Computed values

1. Hg₃SSe₂ in P3m1, under uniaxial strain of -0.8% in the [112̄0] direction: PET-MAD-S 1.6 (machine-learned potential) strain energy 0.230 meV per atom, σ (uniaxial, tension positive) -0.314 GPa